r2SCAN meta-GGA predicts that tetragonal BaNi2P4 has a cell volume of 245.6 Å³ and a number of formula units Z of 2.

DFT (PBEsol) predicts that SrCo2GeP (#107) has a cell volume of 165.4 Å³, a number of formula units Z of 2 and a volume per atom of 16.54 Å³.

PET-OMat-S (machine-learned potential) gives AsInP2 (#8) a cell volume of 542.0 Å³ and a number of atoms in the cell of 24.

r2SCAN meta-GGA predicts that K2InGaTe4 (I-4) has a cell volume of 617.2 Å³ and a number of formula units Z of 2.

r2SCAN meta-GGA gives Hf3CuN (#63) a cell volume of 316.4 Å³ and a number of formula units Z of 4.

r2SCAN meta-GGA predicts that BaLaFe2ON3 (#12) has a cell volume (Z = 4) of 480.6 Å³.

AM05 gives Ta2Mn (#139) a cell volume of 90.81 Å³, a number of atoms in the cell of 6 and a volume per atom of 15.14 Å³.

PET-OMat-S (machine-learned potential) gives monoclinic GaAlO3 a cell volume (Z = 4) of 208.2 Å³.

EAM (force field) gives Ti2TaMo (P4/mmm) a cell volume of 68.17 Å³ and a number of atoms in the cell of 4.

DFT (PBEsol) gives FrAgF5 (#12) a cell volume (14 atoms) of 260.4 Å³ and a volume per atom of 18.60 Å³.

MACE-MPA-0 (machine-learned potential) predicts that ScTaO4 (#15) has a cell volume (24 atoms) of 272.8 Å³.

PBEsol+D3(BJ) predicts that Rb2AgAlBr6 (Fm-3m) has a cell volume (40 atoms) of 1151 Å³.

OFR2 predicts that TaNb2WP4 (Pmm2) has a cell volume of 122.7 Å³ and a number of formula units Z of 1.

r2SCAN meta-GGA gives BaCdAsF (#129) a cell volume of 187.6 Å³ and a number of atoms in the cell of 8.

PET-OMat-S+D3(BJ) (machine-learned potential) predicts that LaTaO4 (#166) has a cell volume (hexagonal axes, 18 atoms) of 222.1 Å³.

SCAN gives B2 NiGa (Pm-3m) a cell volume of 23.53 Å³, a number of formula units Z of 1 and a volume per atom of 11.76 Å³.